Co3Fe2Mn (P4/mmm); r2SCAN; root-mean-square displacement of Mn along one axis at 0 K 0.037 Å; root-mean-square displacement of Fe along one axis at 0 K 0.037 Å; root-mean-square displacement of Co along one axis at 0 K 0.036 Å
HgPrCsSe3 (Cmcm); r2SCAN+rVV10; root-mean-square displacement of Cs along one axis at 0 K 0.051 Å; root-mean-square displacement of Pr along one axis at 0 K 0.040 Å; root-mean-square displacement of Hg along one axis at 0 K 0.043 Å; root-mean-square displacement of Se along one axis at 0 K 0.045 Å
Sr2ZnBiAs (P21/m); r2SCAN+rVV10; root-mean-square displacement of Sr along one axis at 0 K 0.048 Å; root-mean-square displacement of Zn along one axis at 0 K 0.051 Å; root-mean-square displacement of Bi along one axis at 0 K 0.038 Å; root-mean-square displacement of As along one axis at 0 K 0.045 Å
Y3SbO7 (P-1); r2SCAN; root-mean-square displacement of Y along one axis at 0 K 0.035 Å; root-mean-square displacement of Sb along one axis at 0 K 0.028 Å; root-mean-square displacement of O along one axis at 0 K 0.055 Å
USr2Cs3Te6 (C2/m); r2SCAN+rVV10; root-mean-square displacement of Cs along one axis at 0 K 0.051 Å; root-mean-square displacement of Sr along one axis at 0 K 0.047 Å; root-mean-square displacement of U along one axis at 0 K 0.032 Å; root-mean-square displacement of Te along one axis at 0 K 0.043 Å
Cs2ReCl6 (Fm-3m); r2SCAN+rVV10; root-mean-square displacement of Cs along one axis at 0 K 0.049 Å; root-mean-square displacement of Re along one axis at 0 K 0.037 Å; root-mean-square displacement of Cl along one axis at 0 K 0.061 Å
Ca3P2 (C2/m); r2SCAN+rVV10; root-mean-square displacement of Ca along one axis at 0 K 0.054 Å; root-mean-square displacement of P along one axis at 0 K 0.055 Å
RuCa2K3O6 (C2/m); r2SCAN; root-mean-square displacement of K along one axis at 0 K 0.056 Å; root-mean-square displacement of Ca along one axis at 0 K 0.045 Å; root-mean-square displacement of Ru along one axis at 0 K 0.031 Å; root-mean-square displacement of O along one axis at 0 K 0.056 Å
ordered Sr0.25Ca0.75S (Cmmm); r2SCAN; root-mean-square displacement of Sr along one axis at 0 K 0.041 Å; root-mean-square displacement of Ca along one axis at 0 K 0.051 Å; root-mean-square displacement of S along one axis at 0 K 0.052 Å
europium vanadate (EuVO4) (I41/amd); r2SCAN; root-mean-square displacement of Eu along one axis at 0 K 0.032 Å; root-mean-square displacement of V along one axis at 0 K 0.037 Å; root-mean-square displacement of O along one axis at 0 K 0.062 Å
BiSiF7 (P21); r2SCAN; root-mean-square displacement of Bi along one axis at 0 K 0.031 Å; root-mean-square displacement of Si along one axis at 0 K 0.042 Å; root-mean-square displacement of F along one axis at 0 K 0.065 Å
Cu2Ba3O5 (Immm); r2SCAN; root-mean-square displacement of Ba along one axis at 0 K 0.035 Å; root-mean-square displacement of Cu along one axis at 0 K 0.040 Å; root-mean-square displacement of O along one axis at 0 K 0.062 Å
CaMg2F6 (C2/m); r2SCAN; root-mean-square displacement of Ca along one axis at 0 K 0.052 Å; root-mean-square displacement of Mg along one axis at 0 K 0.050 Å; root-mean-square displacement of F along one axis at 0 K 0.065 Å
RuErSr2O6 double perovskite; r2SCAN; root-mean-square displacement of Sr along one axis at 0 K 0.042 Å; root-mean-square displacement of Er along one axis at 0 K 0.029 Å; root-mean-square displacement of Ru along one axis at 0 K 0.029 Å; root-mean-square displacement of O along one axis at 0 K 0.059 Å
double perovskite IrMgLa2O6; r2SCAN; root-mean-square displacement of La along one axis at 0 K 0.034 Å; root-mean-square displacement of Mg along one axis at 0 K 0.047 Å; root-mean-square displacement of Ir along one axis at 0 K 0.025 Å; root-mean-square displacement of O along one axis at 0 K 0.057 Å
CsTbZnSe3 (Cmcm); r2SCAN+rVV10; root-mean-square displacement of Cs along one axis at 0 K 0.049 Å; root-mean-square displacement of Tb along one axis at 0 K 0.037 Å; root-mean-square displacement of Zn along one axis at 0 K 0.049 Å; root-mean-square displacement of Se along one axis at 0 K 0.043 Å